Simulation summary

r2SCAN run on Pd4Au5In (space group P-1) finished: average atomic basin volume of palladium from Bader analysis = 15.8 Å³, average atomic basin volume of gold from Bader analysis = 17.8 Å³, average atomic basin volume of indium from Bader analysis = 14.5 Å³
r2SCAN run on Fe2Co8Ni (space group C2/m) finished: average atomic basin volume of iron from Bader analysis = 11.0 Å³, average atomic basin volume of cobalt from Bader analysis = 11.0 Å³, average atomic basin volume of nickel from Bader analysis = 10.9 Å³
r2SCAN run on La2Rh3PtIn2 (space group P3m1) finished: average atomic basin volume of lanthanum from Bader analysis = 21.0 Å³, average atomic basin volume of rhodium from Bader analysis = 21.3 Å³, average atomic basin volume of platinum from Bader analysis = 24.4 Å³, average atomic basin volume of indium from Bader analysis = 19.7 Å³
r2SCAN+U run on Ti4O7 (space group C2/m) finished: average atomic basin volume of titanium from Bader analysis = 8.2 Å³, average atomic basin volume of oxygen from Bader analysis = 15.2 Å³
r2SCAN run on YMg3Ni8 (space group R3m) finished: average atomic basin volume of yttrium from Bader analysis = 14.1 Å³, average atomic basin volume of magnesium from Bader analysis = 5.7 Å³, average atomic basin volume of nickel from Bader analysis = 16.2 Å³
r2SCAN run on LaRh4Ga6 (space group P-6m2) finished: average atomic basin volume of lanthanum from Bader analysis = 21.0 Å³, average atomic basin volume of rhodium from Bader analysis = 19.2 Å³, average atomic basin volume of gallium from Bader analysis = 14.0 Å³
r2SCAN run on Ba2Rh2Zn3 (space group C2/m) finished: average atomic basin volume of barium from Bader analysis = 27.7 Å³, average atomic basin volume of rhodium from Bader analysis = 23.7 Å³, average atomic basin volume of zinc from Bader analysis = 18.6 Å³
r2SCAN run on ScPdAuIn (space group F-43m) finished: average atomic basin volume of scandium from Bader analysis = 10.7 Å³, average atomic basin volume of palladium from Bader analysis = 20.9 Å³, average atomic basin volume of gold from Bader analysis = 23.8 Å³, average atomic basin volume of indium from Bader analysis = 17.6 Å³